{"formula": "Y2Ir2Zn3 intermetallic", "sg": "No. 12", "xc": "DFT-r2SCAN", "width of hyperbolic range [eV]": 0.00, "mean interband ε2 from 800 to 2500 nm": 43}
{"formula": "YMg2Ag2 intermetallic", "sg": "No. 139", "xc": "DFT-r2SCAN", "width of hyperbolic range [eV]": 0.00, "mean interband ε2 from 800 to 2500 nm": 24}
{"formula": "SrRhGa2 intermetallic", "sg": "No. 63", "xc": "DFT-r2SCAN", "width of hyperbolic range [eV]": 0.00, "mean interband ε2 from 800 to 2500 nm": 32}
{"formula": "lanthanum platinum gallium phosphide (La2Pt4Ga3P)", "sg": "No. 115", "xc": "DFT-r2SCAN", "width of hyperbolic range [eV]": 0.00, "mean interband ε2 from 800 to 2500 nm": 37}
{"formula": "Y2Ag intermetallic", "sg": "No. 63", "xc": "DFT-r2SCAN", "width of hyperbolic range [eV]": 0.00, "mean interband ε2 from 800 to 2500 nm": 34}
{"formula": "MgZrIrPt intermetallic", "sg": "No. 119", "xc": "DFT-r2SCAN", "width of hyperbolic range [eV]": 0.00, "mean interband ε2 from 800 to 2500 nm": 32}
{"formula": "ZrRhZn intermetallic", "sg": "No. 63", "xc": "DFT-r2SCAN", "width of hyperbolic range [eV]": 0.00, "mean interband ε2 from 800 to 2500 nm": 28}
{"formula": "Y5MgCu4 intermetallic", "sg": "No. 123", "xc": "DFT-r2SCAN", "width of hyperbolic range [eV]": 0.00, "mean interband ε2 from 800 to 2500 nm": 32}
{"formula": "Rh2CuZn8 intermetallic", "sg": "No. 71", "xc": "DFT-r2SCAN", "width of hyperbolic range [eV]": 0.00, "mean interband ε2 from 800 to 2500 nm": 52}
{"formula": "Ca4Ag2AuIn intermetallic", "sg": "No. 166", "xc": "DFT-r2SCAN", "width of hyperbolic range [eV]": 0.00, "mean interband ε2 from 800 to 2500 nm": 48}
{"formula": "AgZn6Ga8 intermetallic", "sg": "No. 148", "xc": "DFT-r2SCAN", "width of hyperbolic range [eV]": 0.00, "mean interband ε2 from 800 to 2500 nm": 93}
{"formula": "Er2Ni12P7", "sg": "P-6", "xc": "DFT-r2SCAN", "width of hyperbolic range [eV]": 0.00, "mean interband ε2 from 800 to 2500 nm": 41}
{"formula": "AuTi5N4", "sg": "R-3m", "xc": "DFT-r2SCAN", "width of hyperbolic range [eV]": 0.00, "mean interband ε2 from 800 to 2500 nm": 54}
{"formula": "MgPd7As2Te2", "sg": "I4/mmm", "xc": "DFT-r2SCAN", "width of hyperbolic range [eV]": 0.00, "mean interband ε2 from 800 to 2500 nm": 44}
{"formula": "titanium tin silicide (Ti6Sn2Si)", "sg": "No. 189", "xc": "DFT-r2SCAN", "width of hyperbolic range [eV]": 0.00, "mean interband ε2 from 800 to 2500 nm": 40}
{"formula": "gold indium silicide (Au6In2Si)", "sg": "No. 166", "xc": "DFT-r2SCAN", "width of hyperbolic range [eV]": 0.00, "mean interband ε2 from 800 to 2500 nm": 54}
{"formula": "ScMg2 intermetallic", "sg": "No. 63", "xc": "DFT-r2SCAN", "width of hyperbolic range [eV]": 0.00, "mean interband ε2 from 800 to 2500 nm": 40}
{"formula": "SrRhIrGe2", "sg": "P4/nmm", "xc": "DFT-r2SCAN", "width of hyperbolic range [eV]": 0.00, "mean interband ε2 from 800 to 2500 nm": 44}
{"formula": "Mg6AgZn", "sg": "I4/mmm", "xc": "DFT-r2SCAN", "width of hyperbolic range [eV]": 0.00, "mean interband ε2 from 800 to 2500 nm": 58}
{"formula": "LaAu6Al", "sg": "P4/mmm", "xc": "DFT-r2SCAN", "width of hyperbolic range [eV]": 0.00, "mean interband ε2 from 800 to 2500 nm": 43}
{"formula": "Sc5Mg2Rh2Pt intermetallic", "sg": "No. 127", "xc": "DFT-r2SCAN", "width of hyperbolic range [eV]": 0.00, "mean interband ε2 from 800 to 2500 nm": 39}
{"formula": "Sr2CuAu2 intermetallic", "sg": "No. 71", "xc": "DFT-r2SCAN", "width of hyperbolic range [eV]": 0.00, "mean interband ε2 from 800 to 2500 nm": 27}
{"formula": "titanium nitride (Ti6N5)", "sg": "No. 12", "xc": "DFT-r2SCAN", "width of hyperbolic range [eV]": 0.00, "mean interband ε2 from 800 to 2500 nm": 55}
{"formula": "SrPd2GaAl intermetallic", "sg": "No. 129", "xc": "DFT-r2SCAN", "width of hyperbolic range [eV]": 0.00, "mean interband ε2 from 800 to 2500 nm": 45}
{"formula": "MgNb2Rh3 intermetallic", "sg": "No. 123", "xc": "DFT-r2SCAN", "width of hyperbolic range [eV]": 0.00, "mean interband ε2 from 800 to 2500 nm": 36}
{"formula": "lithium actinium palladium germanide (LiAcPd2Ge2)", "sg": "No. 164", "xc": "DFT-r2SCAN", "width of hyperbolic range [eV]": 0.00, "mean interband ε2 from 800 to 2500 nm": 25}
{"formula": "indium titanium selenide (InTiSe2)", "sg": "No. 166", "xc": "DFT-r2SCAN", "width of hyperbolic range [eV]": 0.20, "mean interband ε2 from 800 to 2500 nm": 22}
{"formula": "Y3Ru2Cu intermetallic", "sg": "No. 123", "xc": "DFT-r2SCAN", "width of hyperbolic range [eV]": 0.00, "mean interband ε2 from 800 to 2500 nm": 35}
{"formula": "SrSbAs", "sg": "No. 35", "xc": "r2SCAN+rVV10", "width of hyperbolic range [eV]": 0.24, "mean interband ε2 from 800 to 2500 nm": 26}
{"formula": "calcium platinum antimonide (Ca3Pt8Sb)", "sg": "No. 160", "xc": "DFT-r2SCAN", "width of hyperbolic range [eV]": 0.00, "mean interband ε2 from 800 to 2500 nm": 44}
{"formula": "Ta5RuPt4 intermetallic", "sg": "No. 123", "xc": "DFT-r2SCAN", "width of hyperbolic range [eV]": 0.00, "mean interband ε2 from 800 to 2500 nm": 43}
{"formula": "BaNi3Ga2 intermetallic", "sg": "No. 12", "xc": "DFT-r2SCAN", "width of hyperbolic range [eV]": 0.00, "mean interband ε2 from 800 to 2500 nm": 32}